| Formula | Symmetry | Theory | Result |
|---|---|---|---|
| Cu$_5$Ti | #65 | r2SCAN | cell volume V (12 atoms) 148.2 Å³; volume per atom 12.35 Å³ |
| CsLiI2 | Immm | r2SCAN | cell volume V (16 atoms) 690.0 Å³ |
| cubic zinc sulfide | - | Stillinger-Weber (force field) | cell volume V 158.0 Å³; number of atoms in the cell 8 |
| Ca$_2$GaGe$_4$Ni$_3$ | #115 | r2SCAN | cell volume V (Z = 1) 167.3 Å³; volume per atom 16.73 Å³ |